Computed values

With r2SCAN+rVV10, we obtain for C$_{13}$H$_{12}$Br$_{2}$N$_{2}$OZn (space group P$\bar{1}$) an electron density of states mass of 8.9 m_e, an effective density of conduction states at 300 K of 6.6e+20 per cm³, a distance to the next conduction band of 0.13 eV, a hole mass of 4.5 m_e, a hole density of states mass of 5.6 m_e and an effective density of valence states at 300 K of 3.3e+20 per cm³.
With r²SCAN, we obtain for PdErSi (space group Pmmn) (remark: 4f levels left out) a theoretical band gap of 0.00 eV.
Calculations on La3Au2Sn4 (space group C2/m) with r²SCAN yield a theoretical band gap of 0.00 eV.
Calculations on Rh$_{6}$Ti$_{2}$B(100) surface (space group Fm$\bar{3}$m) (Ti$_{2}$Rh$_{2}$ termination above Rh$_{4}$B and, on the other side, Rh$_{4}$B termination above Ti$_{2}$Rh$_{2}$) with r²SCAN yield a mean surface energy of 2.56 J/m² and a mean tensile surface stress averaged over directions of 2.2 N/m.